First-principles data

Ga₃Cu₂ [P3̄m1, #164] / PET-OMAD-S (machine-learned potential) / E_form: -0.06 eV atom⁻¹
HfBr₂Cl [Amm2, #38] / N12 (remark: doubtful: it includes the strain energy of another functional's geometry) / E_form: -1.39 eV atom⁻¹
Au₃Rb₂FrSb₂ [R3̄m, #166] / r2SCAN+rVV10 / E_form: -0.53 eV atom⁻¹
FeCo3Al4 [P4/mmm] / r2SCAN meta-GGA / E_form: -0.46 eV atom⁻¹
In₄Sr₅ [C2/m, #12] / r2SCAN meta-GGA / E_form: -0.48 eV atom⁻¹
C15 Mg₂La / r2SCAN meta-GGA / E_form: -0.15 eV atom⁻¹
ZrTiN2 [Pmmn] / optB88-vdW (remark: doubtful: it includes the strain energy of another functional's geometry) / E_form: -2.14 eV atom⁻¹
GaCr₆ScGe₅ [Pm, #6] / r2SCAN meta-GGA / E_form: -0.17 eV atom⁻¹
foordite tin niobate / optB86b-vdW / E_form: -2.55 eV atom⁻¹
In₂Al₂IrBa [Pmc2₁, #26] / PET-OMat-S (machine-learned potential) / E_form: -0.37 eV atom⁻¹
Ruddlesden–Popper Sr3Ti2O7 [I4/mmm] / SCAN / E_form: -3.42 eV atom⁻¹
RuIrW₂ [Cmmm, #65] / optB88-vdW / E_form: -0.13 eV atom⁻¹
Rh2W3O12 [R-3] / r2SCAN+U / E_form: -1.76 eV atom⁻¹
barium chromate(V) [Cc, #9] / r2SCAN+U / E_form: -2.69 eV atom⁻¹
Cr₂FeCuO₇ [P1, #1] / r2SCAN+U / E_form: -1.59 eV atom⁻¹
Cr₂Tl₂SiTe₆ [C2/m, #12] / r2SCAN+rVV10 / E_form: -0.30 eV atom⁻¹